compound	symmetry	theory	energy of formation [eV per atom]
SrYAgS3	Cmcm	r2SCAN+rVV10	-1.9